At the r²SCAN+rVV10 level, Im-3m Li(110)/P-6m2 WC(10-10), fit 4 shows a work of separation of 2.71 J/m², a shortest distance across of 2.04 Å and a contact potential of -2.10 eV.
At the r²SCAN+rVV10 level, Fm-3m Ca(100) on P4/nmm SrHBr(001) (remark: this method failed a lab check: work of separation) shows a work of separation of 0.25 J/m².
At the r²SCAN+rVV10 level, Cmcm SrSn(001)/P212121 Rb2S5(001) (remark: this method failed a lab check: work of separation) shows a work of separation of 1.57 J/m².
According to r²SCAN+rVV10, Fm-3m HoAs(100)/P6/mmm HfB2(10-11) has a work of separation of 1.76 J/m², a shortest distance across of 2.14 Å and a contact potential of -0.370 eV.
According to r²SCAN+rVV10, P42/nmc HfO2(001)/Fm-3m SrO(100), fit 2 has a work of separation of 0.843 J/m², a shortest distance across of 1.96 Å and an interface dipole of 1.86 eV.
At the r²SCAN+rVV10 level, Pmmn Cu3Al(021)/Cmcm ScGe2(010) shows a work of separation of 2.65 J/m², a shortest distance across of 2.36 Å and a contact potential of -0.362 eV.
At the r²SCAN+rVV10 level, P-4m2 HgCdTe2(100) [zincblende (110)] on R-3c Al2O3(01-12) shows a work of separation of 0.53 J/m², a shortest distance across of 2.39 Å and an interface dipole of 0.06 eV.
According to r²SCAN+rVV10, P-3m1 MgBe2N2(10-11)/R-3c AlF3(10-14) has a work of separation of 0.876 J/m², a shortest distance across of 1.57 Å and an interface dipole of -3.60 eV.
At the r²SCAN+rVV10 level, Fm-3m CsH(100)/Pm-3m SrTiO3(100) shows a work of separation of 0.531 J/m², a shortest distance across of 1.84 Å and an interface dipole of -1.34 eV.
At the r²SCAN+rVV10 level, Pnma PtSi(101)/I4/m Ga2Te5(100) (remark: this method failed a lab check: work of separation) shows a work of separation of 1.10 J/m².
At the r²SCAN+rVV10 level, P-6m2 WN(10-10)/F-43m SiC(110) (remark: this method failed a lab check: work of separation) shows a work of separation of 1.98 J/m².
At the r²SCAN+rVV10 level, CoAl(110) in contact with VC(001) shows a work of separation of 2.81 J/m², a work of adhesion (at most twice the metal's surface energy) of 2.81 J/m², a contact angle of 87 degrees and a spacing of 1.48 Å.
At the r²SCAN+rVV10 level, P63/mmc Ru(0001)/P42/nmc ZrO2(101) (remark: this method failed a lab check: work of separation) shows a work of separation of 1.65 J/m².
At the r²SCAN+rVV10 level, Re(0001) in contact with NbN(001) shows a work of separation of 3.09 J/m², a work of adhesion (at most twice the metal's surface energy) of 3.09 J/m², a contact angle of 92 degrees and a spacing of 2.26 Å.
At the r²SCAN+rVV10 level, Fd-3m Bi2Ir2O7(111)/P-3m1 MgBr2(0001) (remark: this method failed a lab check: work of separation) shows a work of separation of 0.358 J/m².
At the r²SCAN+rVV10 level, Fm-3m NdSe(100)/6H SiC(10-10) (remark: this method failed a lab check: work of separation) shows a work of separation of 2.49 J/m².
At the r²SCAN+rVV10 level, Pm-3m NbIr3(100)/Fm-3m Au(100) shows a work of separation of 4.03 J/m², a shortest distance across of 2.72 Å and a contact potential of -0.09 eV.
At the r²SCAN+rVV10 level, Pnna BiNbO4(010)/C2/c BiO2(100) shows a work of separation of 1.75 J/m², a shortest distance across of 2.15 Å and an interface dipole of -0.107 eV.
According to r²SCAN+rVV10, R-3m Bi4Se3(0001)/Cmcm BaPdS2(110) (remark: this method failed a lab check: work of separation) has a work of separation of 0.35 J/m².
At the r²SCAN+rVV10 level, Fm-3m AgBr(111)/R-3c Al2O3(0001) shows a work of separation of 0.875 J/m², a shortest distance across of 2.36 Å and an interface dipole of -0.0255 eV.
According to r²SCAN+rVV10, Fm-3m LiI(100)/F-43m TiCoSb(100) has a work of separation of 1.19 J/m², a shortest distance across of 2.68 Å and an interface dipole of -1.12 eV.
At the r²SCAN+rVV10 level, I-42d CuGaSe2(110)/R-3m RbSmO2(10-14) shows a work of separation of 0.669 J/m², a shortest distance across of 1.82 Å and an interface dipole of 2.05 eV.
According to r²SCAN+rVV10, Fm-3m NaCl(100) on Pnnm CaCl2(010) has a work of separation of 0.210 J/m², a shortest distance across of 2.68 Å and an interface dipole of -1.75 eV.
At the r²SCAN+rVV10 level, Cmcm HfSi2(010)/F-43m BN(100) (remark: this method failed a lab check: work of separation) shows a work of separation of 4.61 J/m².